Computed values

Mg3Cu3P4 (P-43m); SevenNet-0 (machine-learned potential); cell volume V (Z = 1): 176.3 Å³; volume per atom: 17.63 Å³
AlGa2Y2N5 (R-3m); MACE-MPA-0+D3(BJ) (machine-learned potential); cell volume V (hexagonal axes): 332.5 Å³; number of atoms in the cell: 30
InCr2VB4 (Pmmm); MS1; cell volume V (Z = 1): 76.60 Å³
AgCu6 (R-3m); GFN1-xTB (tight binding); cell volume V (hexagonal axes, 21 atoms): 310.0 Å³; volume per atom: 14.76 Å³